Simulation summary

compound; space group; functional; result
C8H2CrN2O5; C2/c; r2SCAN+rVV10; "EFG tensor eigenvalue V_zz for Cr -0.56 ×10²¹ V/m²; Cr quadrupolar asymmetry parameter η_Q 0.89; Cr quadrupolar coupling magnitude 2.05 MHz; highest Cr NQR frequency 1.15 MHz"
Rb3Cu2VCl9; P-3m1; r2SCAN+U+rVV10; "EFG tensor eigenvalue V_zz for Cu 0.30 ×10²¹ V/m²; Cu quadrupolar asymmetry parameter η_Q 0.00; Cu quadrupolar coupling magnitude 1.59 MHz; highest Cu NQR frequency 0.797 MHz; EFG tensor eigenvalue V_zz for V 7.28 ×10²¹ V/m²; V quadrupolar asymmetry parameter η_Q 0.00"
Sc6Ru5As; Immm; r2SCAN; "EFG tensor eigenvalue V_zz for As -1.09 ×10²¹ V/m²; As quadrupolar asymmetry parameter η_Q 0.24; As quadrupolar coupling magnitude 8.22 MHz; highest As NQR frequency 4.15 MHz"
Mn3FeP4; Pm; r2SCAN; "EFG tensor eigenvalue V_zz for Fe -5.11 ×10²¹ V/m²; Fe quadrupolar asymmetry parameter η_Q 0.82"
CuHf6P2; P-62m; r2SCAN; "EFG tensor eigenvalue V_zz for Cu 0.43 ×10²¹ V/m²; Cu quadrupolar asymmetry parameter η_Q 0.00; Cu quadrupolar coupling magnitude 2.30 MHz; highest Cu NQR frequency 1.15 MHz; EFG tensor eigenvalue V_zz for P 0.02 ×10²¹ V/m²"
CaY2CBi; P4/mmm; r2SCAN; "EFG tensor eigenvalue V_zz for Ca -9.03 ×10²¹ V/m²; Ca quadrupolar asymmetry parameter η_Q 0.00; Ca quadrupolar coupling magnitude 8.91 MHz; highest Ca NQR frequency 1.91 MHz; EFG tensor eigenvalue V_zz for Y -27.8 ×10²¹ V/m²; Y quadrupolar asymmetry parameter η_Q 0.09"
struvite-type TlMgAsO4·6H2O; -; r2SCAN+rVV10; "EFG tensor eigenvalue V_zz for As -1.64 ×10²¹ V/m²; As quadrupolar asymmetry parameter η_Q 0.92; As quadrupolar coupling magnitude 12.3 MHz; highest As NQR frequency 6.98 MHz"
PuSb; P4/mmm; r2SCAN+rVV10; "EFG tensor eigenvalue V_zz for Sb -7.16 ×10²¹ V/m²; Sb quadrupolar asymmetry parameter η_Q 0.00; Sb quadrupolar coupling magnitude 94.1 MHz; highest Sb NQR frequency 28.2 MHz"
TlCuGaF6; C2; r2SCAN+U; "EFG tensor eigenvalue V_zz for Tl -7.60 ×10²¹ V/m²; Tl quadrupolar asymmetry parameter η_Q 0.34; EFG tensor eigenvalue V_zz for Cu -26.7 ×10²¹ V/m²; Cu quadrupolar asymmetry parameter η_Q 0.08; Cu quadrupolar coupling magnitude 142 MHz; highest Cu NQR frequency 71.0 MHz"
GaMnRu2; P4/mmm; r2SCAN; "EFG tensor eigenvalue V_zz for Ru 1.83 ×10²¹ V/m²; Ru quadrupolar asymmetry parameter η_Q 0.89; Ru quadrupolar coupling magnitude 20.3 MHz; highest Ru NQR frequency 5.48 MHz; EFG tensor eigenvalue V_zz for Mn -0.60 ×10²¹ V/m²; Mn quadrupolar asymmetry parameter η_Q 0.00"
KGaI2; Cm; r2SCAN+rVV10; "EFG tensor eigenvalue V_zz for K 0.30 ×10²¹ V/m²; K quadrupolar asymmetry parameter η_Q 0.64; K quadrupolar coupling magnitude 0.444 MHz; highest K NQR frequency 0.237 MHz; EFG tensor eigenvalue V_zz for Ga -1.63 ×10²¹ V/m²; Ga quadrupolar asymmetry parameter η_Q 0.79"
Al10Rh2La; Cmcm; r2SCAN; "EFG tensor eigenvalue V_zz for La 1.09 ×10²¹ V/m²; La quadrupolar asymmetry parameter η_Q 0.72; La quadrupolar coupling magnitude 5.43 MHz; highest La NQR frequency 1.10 MHz; EFG tensor eigenvalue V_zz for Rh 2.02 ×10²¹ V/m²; Rh quadrupolar asymmetry parameter η_Q 0.95"
Ir2TaHfCa; I-4m2; r2SCAN; "EFG tensor eigenvalue V_zz for Ta 19.2 ×10²¹ V/m²; Ta quadrupolar asymmetry parameter η_Q 0.00; Ta quadrupolar coupling magnitude 1474 MHz; highest Ta NQR frequency 316 MHz"
Bi3Ni3VMg2; Cc; r2SCAN; "EFG tensor eigenvalue V_zz for V -0.79 ×10²¹ V/m²; V quadrupolar asymmetry parameter η_Q 0.19; V quadrupolar coupling magnitude 0.999 MHz; highest V NQR frequency 0.213 MHz"
PtRhMoNb; Pmmm; r2SCAN; EFG tensor eigenvalue V_zz for Rh -1.20 ×10²¹ V/m²
GaCa2GeN; P2_1/m; r2SCAN; "EFG tensor eigenvalue V_zz for Ga 17.7 ×10²¹ V/m²; Ga quadrupolar asymmetry parameter η_Q 0.32; Ga quadrupolar coupling magnitude 73.1 MHz; highest Ga NQR frequency 37.1 MHz; EFG tensor eigenvalue V_zz for Ge -1.64 ×10²¹ V/m²; Ge quadrupolar asymmetry parameter η_Q 0.02"